With DFT (r2SCAN), we obtain for KBeCrS3 (Cmcm) a field gradient Vzz (K) of 1.53 ×10²¹ V/m², a field gradient's asymmetry (K) of 0.84, a quadrupole coupling size (K) of 2.24 MHz, a highest NQR line (K) of 1.24 MHz, a field gradient Vzz (Be) of -0.24 ×10²¹ V/m² and a field gradient's asymmetry (Be) of 0.66.
With DFT (r2SCAN), we obtain for Ta₂VC₂ (R3̄m) a shear modulus of 172 GPa, a Young's modulus of 427 GPa, a Poisson ratio of 0.24, a density of 12.2 g/cm³, a hydrostatic bulk modulus of 271 GPa and a universal anisotropy index of 0.13.
Calculations on TmFe2Ge2 (I4/mmm) with DFT (r2SCAN) (remark: 4f moments left out) yield a log moment slope with log volume of 0.57 and a hydrostatic bulk modulus of 119 GPa.
Calculations on the Nb 3d core level of Ba2LaNbO6 (C2/m) (reference: niobium, in space group 229) with DFT (r2SCAN) yield a binding energy from the valence band top of 204.61 eV, a binding energy shift of 2.31 eV, an initial state part of the shift of 0.46 eV and a screening part of the shift of 1.85 eV.
Calculations on germanium(IV) nitride (I4̄3d) with hybrid DFT (HSE06) yield a calculated least direct gap of 3.46 eV.
Calculations on C₃₀H₂₂N₂ (P1̄) with r2SCAN+rVV10 yield a mean Bader charge (C) of 0.05 e, a mean Bader charge (H) of 0.05 e and a mean Bader charge (N) of -1.35 e.
Calculations on Ge on Al's site next to Y on Al's site in wurtzite AlN (P63mc) with hybrid DFT (HSE06) (remark: the host may rearrange around Ge_Al–Y_Al(-1)) yield a net spin moment (charge -1) of 0 μB.
Calculations on an atomically thin sheet of BiSbSe₂Te (P2₁/m) (2 layers) with HSE06+D3 yield a cleavage energy of 0.2 J/m².
With hybrid DFT (HSE06), we obtain for Sc at the Hf position complexed with Ti at the Hf position (ScHf–TiHf) in ferroelectric orthorhombic hafnium dioxide a net spin moment (charge 0) of 1 μB, a net spin moment (charge -1) of 0 μB, a net spin moment (charge -2) of 1 μB and a net spin moment (charge -3) of 2 μB.
Calculations on n-type conduction in MgSiAsP (Cc) with r2SCAN with spin–orbit coupling yield a Seebeck coefficient at 900 K (doping 1e+18 per cm³) of -528 μV/K, a Seebeck coefficient at 900 K (doping 1e+19 per cm³) of -334 μV/K and a Seebeck coefficient at 900 K (doping 1e+20 per cm³) of -173 μV/K.
With DFT (r2SCAN), we obtain for InGaBi2 (I-42d) a lattice constant a of 6.563 Å, a lattice constant c of 13.06 Å, a density of 7.116 g/cm³ and a mean distance to the nearest neighbour of 2.798 Å.
With r2SCAN+rVV10, we obtain for Ca₄Rh (Cmce) an absorption of a small sphere in water (400 to 700 nm) of 50 μm²/μm³ and an absorption of a small sphere in water (700 to 1350 nm) of 7.2 μm²/μm³.
With DFT (r2SCAN), we obtain for LiCu₂AsS₄ (I4̄2m) an electron effective mass of 1.20 electron masses.
With DFT (r2SCAN), we obtain for Au₃Sn₄ (C2/m) a permittivity at 633 nm (ε1) of -23 and a permittivity at 633 nm (ε2) of 26.
With DFT (PBEsol), we obtain for CaCo₃B (Pm3̄m) a lowest optical phonon at the zone centre (negative if imaginary) of 61.49 cm⁻¹.
With DFT (r2SCAN), we obtain for the (110) surface of Na4Pd2O (I4/mmm) a work function of 2.1 eV.